DFT results

At the r2SCAN+SOC level, AgPO3 (P21/c) shows a spin splitting ΔEVB of 0.00 meV, a linear spin-splitting coefficient for holes of 0.00 eV Å, a spin-orbit-induced spin splitting in the conduction band of 0.00 meV and a conduction band spin splitting parameter αc of 0.00 eV Å.
At the r2SCAN+SOC level, C₇H₆CuIN₄ (P-1, triclinic) shows a spin splitting ΔEVB of 0.00 meV, a linear spin-splitting coefficient for holes of 0.00 eV Å, a spin-orbit-induced spin splitting in the conduction band of 0.00 meV and a conduction band spin splitting parameter αc of 0.00 eV Å.
According to r2SCAN+SOC, NaCsH₂ (P4/nmm, tetragonal) has a spin splitting ΔEVB of 0.00 meV, a linear spin-splitting coefficient for holes of 0.00 eV Å, a spin-orbit-induced spin splitting in the conduction band of 0.00 meV and a conduction band spin splitting parameter αc of 0.00 eV Å.
At the r2SCAN+SOC level, K2B6H6 (Fm-3m) shows a spin splitting ΔEVB of 0.00 meV, a linear spin-splitting coefficient for holes of 0.00 eV Å, a spin-orbit-induced spin splitting in the conduction band of 0.00 meV and a conduction band spin splitting parameter αc of 0.00 eV Å.
At the r2SCAN+SOC level, Mg₂RbCs₂Br₇ (I4/mmm, tetragonal) shows a spin splitting ΔEVB of 0.00 meV, a linear spin-splitting coefficient for holes of 0.00 eV Å, a spin-orbit-induced spin splitting in the conduction band of 0.00 meV and a conduction band spin splitting parameter αc of 0.00 eV Å.
At the r2SCAN+SOC level, Pd₂RbSe₃ (R-3m, rhombohedral) shows a spin splitting ΔEVB of 0.00 meV, a linear spin-splitting coefficient for holes of 0.00 eV Å, a spin-orbit-induced spin splitting in the conduction band of 0.00 meV and a conduction band spin splitting parameter αc of 0.00 eV Å.
At the r2SCAN+SOC level, ReBa₂NaN₄ (P2₁/m, monoclinic) shows a spin splitting ΔEVB of 0.00 meV, a linear spin-splitting coefficient for holes of 0.00 eV Å, a spin-orbit-induced spin splitting in the conduction band of 0.00 meV and a conduction band spin splitting parameter αc of 0.00 eV Å.
At the r2SCAN+SOC level, Mg₃K₂F₈ (C2/m, monoclinic) shows a spin splitting ΔEVB of 0.00 meV, a linear spin-splitting coefficient for holes of 0.00 eV Å, a spin-orbit-induced spin splitting in the conduction band of 0.00 meV and a conduction band spin splitting parameter αc of 0.00 eV Å.
According to r2SCAN+SOC, ZnNa₂Br₄ (Pnma, orthorhombic) has a spin splitting ΔEVB of 0.00 meV, a linear spin-splitting coefficient for holes of 0.00 eV Å, a spin-orbit-induced spin splitting in the conduction band of 0.00 meV and a conduction band spin splitting parameter αc of 0.00 eV Å.
According to r2SCAN+SOC, In₂YCsBr₆ (R3, rhombohedral) has a spin splitting ΔEVB of 7 meV, a linear spin-splitting coefficient for holes of 0.12 eV Å and a spin-orbit-induced spin splitting in the conduction band of 69 meV.
According to r2SCAN+SOC, C₁₄H₇Cl₂FN₂O₃ (P-1, triclinic) has a spin splitting ΔEVB of 0.00 meV, a linear spin-splitting coefficient for holes of 0.00 eV Å, a spin-orbit-induced spin splitting in the conduction band of 0.00 meV and a conduction band spin splitting parameter αc of 0.00 eV Å.
At the r2SCAN+SOC level, (N2H5)2(C6O4Cl2) (P21/c) shows a spin splitting ΔEVB of 0.00 meV, a linear spin-splitting coefficient for holes of 0.00 eV Å, a spin-orbit-induced spin splitting in the conduction band of 0.00 meV and a conduction band spin splitting parameter αc of 0.00 eV Å.
According to r2SCAN+SOC, KTP-type KGaPO₄F has a spin splitting ΔEVB of 0.00 meV and a spin-orbit-induced spin splitting in the conduction band of 0.00 meV.
At the r2SCAN+SOC level, C₁₄H₁₄O₄ (P-1, triclinic) shows a spin splitting ΔEVB of 0.00 meV, a linear spin-splitting coefficient for holes of 0.00 eV Å, a spin-orbit-induced spin splitting in the conduction band of 0.00 meV and a conduction band spin splitting parameter αc of 0.00 eV Å.